DFT results

## HgCdSe2 (R3m)
r2SCAN+rVV10 results
cell volume V (hexagonal axes): 344.3 Å³
number of atoms in the cell: 12
volume per atom: 28.69 Å³

## LaPt2Al3 (P6/mmm)
DFT (PBEsol) results
cell volume V (6 atoms): 109.5 Å³